Calculated properties

Meep, on r2SCAN with the gap of HSE06 gives rhombohedral NaCrSe2 [R-3m] a wire-grid polarizer extinction ratio at 365 nm of 15.1 dB and a WGP transmittance at 365 nm of 71 %.